{"compound": "Hf2 N5 V3", "space_group": "P-6m2", "system": "lattice parameters set to Nb2V3N5 values", "method": "PBEsol", "mean nearest-neighbour (NN) spacing [Å]": 2.083, "average distance from the Hf site to its 6 nearest neighbors [Å]": 2.216}
{"compound": "Ni6 P1 Sn2", "space_group": "P-62m", "method": "r²SCAN", "DOS at the Fermi level (SOC included) [per eV per atom]": 0.24}